Task: estimate the the free ion's multiplets result for SmGaSb₂ (C222₁).
Answer: μ_eff (free f ion, 300 K) 1.6 μ_B

Q: What does the free ion's multiplets give for EuPt₂Al₂ (I4/mmm)?
A: The μ_eff (free f ion, 300 K) is 7.9 μ_B.

Q: What does the free ion's multiplets give for Eu3PI3 (P21/m)?
A: The μ_eff (free f ion, 300 K) is 7.9 μ_B.

Task: estimate the the free ion's multiplets result for K₂EuIO₆ (Fm3̄m).
Answer: μ_eff (free f ion, 300 K) 3.1 μ_B